[hybrid DFT (HSE06)] V8O15 [P-1], +2.25% uniaxial strain along [010], other dimensions held (remark: doubtful): calculated bandgap = 0.7 eV
[DFT (r2SCAN)] YPt5Al2 [No. 139]: calculated bandgap = 0.0 eV
[DFT (r2SCAN)] KSr2PuO6 [No. 14]: calculated bandgap = 2.2 eV
[hybrid DFT (HSE06)] Sr2U2O7 [No. 74]: calculated bandgap = 3.5 eV
[hybrid DFT (HSE06)] C18H20CuN4O6 [No. 2]: calculated bandgap = 3.8 eV
[HSE06@PBE] Ba2HfO4 [No. 139], ε_biax = +1% in the (110) plane: calculated bandgap = 5.0 eV
[hybrid DFT (HSE06)] AgInxAl1−xO2 (x = 0.633) [No. 166], random solid solution: calculated bandgap = 2.0 eV
[HISS] B4P2BiSb [P-4m2]: calculated bandgap = 1.1 eV
[hybrid DFT (HSE06)] SrFeSbO5 [No. 15]: calculated bandgap = 4.0 eV
[hybrid DFT (HSE06)] Ti4NiAg [No. 65]: calculated bandgap = 0.0 eV
[GW (G0W0@HSE06)] Ca4IrO6 [No. 167]: calculated bandgap = 1.9 eV
[HISS] C6N6O3 [No. 4]: calculated bandgap = 4.2 eV
[AM05] CoNiIr4Si4 [No. 164], (1,1) superlattice: calculated bandgap = 0.0 eV
[hybrid DFT (HSE06)] C7H16N2O4S [No. 2]: calculated bandgap = 6.0 eV
[hybrid DFT (HSE06)] B19 VPt, under uniaxial strain of -0.8% in the [010] direction: calculated bandgap = 0.0 eV
[hybrid DFT (HSE06)] Na2MnSnS4 [C2]: calculated bandgap = 2.5 eV [experiment: NaSn0.5Mn0.5S2 (alloy, trigonal, R-3m): band gap = 0.7 eV]
[evGW0] ordered Ta0.5Nb0.5ON [No. 12]: calculated bandgap = 3.2 eV
[r2SCAN+rVV10] SnSeTe, 2D sheet, both in-plane lattice constants changed by +1% (remark: doubtful: the gap is so narrow that the bands may be crossed or inverted): calculated bandgap = 0.1 eV
[DSH] ordered HfSi0.5Ge0.5O4 [No. 119]: calculated bandgap = 8.3 eV
[hybrid DFT (HSE06)] L12 Fe3Pt: calculated bandgap = 0.0 eV
[evGW0] Ga2Se5 [No. 34]: calculated bandgap = 2.3 eV
[hybrid DFT (HSE06)] Cs2SnHg2Te4(100) surface [No. 12], thickness t = 8.1 Å: calculated bandgap = 1.7 eV
[hybrid DFT (HSE06)] Ba4AlNbO8 [Cmmm]: calculated bandgap = 4.2 eV
[r2SCAN+D3(BJ)] HfTi2SnS8 [P3m1], at 2 GPa: calculated bandgap = 0.5 eV
[hybrid DFT (HSE06)] CsRb2AlF6 [No. 166]: calculated bandgap = 7.7 eV
[hybrid DFT (HSE06)] ordered Mg0.2Cd0.8S0.6Se0.4 [No. 160]: calculated bandgap = 1.7 eV
[HSEsol] Sr24Hf3VO32 [No. 123]: calculated bandgap = 3.1 eV
[HSEsol] Ni2Fe2Co2Pd [No. 8], R3m atomic arrangement with 0% mixed pairs: calculated bandgap = 0.0 eV
[hybrid DFT (HSE06)] C12H9AgN4O3 [No. 2]: calculated bandgap = 3.5 eV
[PBE0] RbMgZnBO3Br2 [No. 146]: calculated bandgap = 6.2 eV
[SOGGA] ordered Ga0.8Al0.2P0.8Sb0.2 [No. 8]: calculated bandgap = 0.7 eV
[hybrid DFT (HSE06)] Cu2Ag2SnP10 [Cm]: calculated bandgap = 0.4 eV